First-principles data

DFT (r2SCAN) run on CsKTl2O2 (P-1), neutral Cs interstitial, 36-atom cell finished: largest shift of a host atom = 2.864 Å
DFT (PBE) run on rhombohedral As1 Sb3 (No. 166), neutral As interstitial, (0001)-oriented, in-plane biaxial strain of +1.5%, supercell size 32 atoms finished: largest shift of a host atom = 1.095 Å